First-principles data

crystal, space group, case, theory, result
Cr0.5Zr0.5N, Fm-3m, random alloy, r2SCAN meta-GGA, average Cr–N nearest-neighbor distance 2.17 angstrom; average Zr–N nearest-neighbor distance 2.24 angstrom
GeₓHg₁₋ₓTe (x = 0.733), "R3m, No. 160", randomly mixed alloy, r2SCAN+rVV10, average Ge–Te nearest-neighbor distance 3.00 angstrom; average Hg–Te nearest-neighbor distance 3.08 angstrom
CuIn0.5Ga0.5Se2, I-42d, random alloy, r2SCAN meta-GGA, average In–Se nearest-neighbor distance 2.61 angstrom; average Ga–Se nearest-neighbor distance 2.45 angstrom
ZnₓCu₁₋ₓO (x = 0.75), "P6₃mc, No. 186", randomly mixed alloy, r2SCAN meta-GGA, average Zn–O nearest-neighbor distance 1.97 angstrom; average Cu–O nearest-neighbor distance 1.97 angstrom